{"formula": "BaWO₄", "sg": "Cmcm", "case": "electrons", "xc": "r²SCAN+SOC", "highest power factor over relaxation time (300 K) [×10¹⁰ W/(m K² s)]": 7.5, "highest power factor over relaxation time (600 K) [×10¹⁰ W/(m K² s)]": 20, "highest power factor over relaxation time (900 K) [×10¹⁰ W/(m K² s)]": 34}
{"formula": "HfS₃", "sg": "P2₁/m", "case": "electrons", "xc": "r²SCAN+SOC", "highest power factor over relaxation time (300 K) [×10¹⁰ W/(m K² s)]": 9.8, "highest power factor over relaxation time (600 K) [×10¹⁰ W/(m K² s)]": 30, "highest power factor over relaxation time (900 K) [×10¹⁰ W/(m K² s)]": 59}
{"formula": "NdN", "sg": "Fm3̄m", "case": "holes", "xc": "HSE06", "highest power factor over relaxation time (300 K) [×10¹⁰ W/(m K² s)]": 35, "highest power factor over relaxation time (600 K) [×10¹⁰ W/(m K² s)]": 110, "highest power factor over relaxation time (900 K) [×10¹⁰ W/(m K² s)]": 200}
{"formula": "Zn₃Te₂Se", "sg": "Cc", "case": "electrons", "xc": "r²SCAN+SOC", "highest power factor over relaxation time (300 K) [×10¹⁰ W/(m K² s)]": 1.3, "highest power factor over relaxation time (600 K) [×10¹⁰ W/(m K² s)]": 6.5, "highest power factor over relaxation time (900 K) [×10¹⁰ W/(m K² s)]": 21}
{"formula": "BiIn₃S₄", "sg": "Cc", "case": "electrons", "xc": "HSE06+SOC", "highest power factor over relaxation time (300 K) [×10¹⁰ W/(m K² s)]": 2.2, "highest power factor over relaxation time (600 K) [×10¹⁰ W/(m K² s)]": 5.8, "highest power factor over relaxation time (900 K) [×10¹⁰ W/(m K² s)]": 10}
{"formula": "Sr3Cu2Sc2O5S2", "sg": "I4/mmm", "case": "holes", "xc": "HSE06+SOC", "highest power factor over relaxation time (300 K) [×10¹⁰ W/(m K² s)]": 11, "highest power factor over relaxation time (600 K) [×10¹⁰ W/(m K² s)]": 21, "highest power factor over relaxation time (900 K) [×10¹⁰ W/(m K² s)]": 29}
{"formula": "vacancy-ordered double perovskite Rb2TeBr6", "sg": "Fm-3m", "case": "electrons", "xc": "r²SCAN+SOC", "highest power factor over relaxation time (300 K) [×10¹⁰ W/(m K² s)]": 11, "highest power factor over relaxation time (600 K) [×10¹⁰ W/(m K² s)]": 26, "highest power factor over relaxation time (900 K) [×10¹⁰ W/(m K² s)]": 36}
{"formula": "Ag₂Mg₂TeO₆", "sg": "C2/m", "case": "holes", "xc": "HSE06+SOC", "highest power factor over relaxation time (300 K) [×10¹⁰ W/(m K² s)]": 7.3, "highest power factor over relaxation time (600 K) [×10¹⁰ W/(m K² s)]": 17, "highest power factor over relaxation time (900 K) [×10¹⁰ W/(m K² s)]": 27}
{"formula": "NaSr₃NbO₆", "sg": "R3̄c", "case": "electrons", "xc": "r²SCAN+SOC", "highest power factor over relaxation time (300 K) [×10¹⁰ W/(m K² s)]": 18, "highest power factor over relaxation time (600 K) [×10¹⁰ W/(m K² s)]": 25, "highest power factor over relaxation time (900 K) [×10¹⁰ W/(m K² s)]": 26}
{"formula": "Cd₂ZnS₃", "sg": "Imm2", "case": "holes", "xc": "r²SCAN+SOC", "highest power factor over relaxation time (300 K) [×10¹⁰ W/(m K² s)]": 16, "highest power factor over relaxation time (600 K) [×10¹⁰ W/(m K² s)]": 46, "highest power factor over relaxation time (900 K) [×10¹⁰ W/(m K² s)]": 78}
{"formula": "beta′-As₂Te₃", "case": "electrons", "xc": "HSE06", "highest power factor over relaxation time (with a coefficient of at least 100 microvolt per K, 300 K) [×10¹⁰ W/(m K² s)]": 19}
{"formula": "AuTe₂Cl", "sg": "Cmcm", "case": "electrons", "xc": "HSE06+SOC", "highest power factor over relaxation time (300 K) [×10¹⁰ W/(m K² s)]": 19, "highest power factor over relaxation time (600 K) [×10¹⁰ W/(m K² s)]": 49, "highest power factor over relaxation time (900 K) [×10¹⁰ W/(m K² s)]": 72}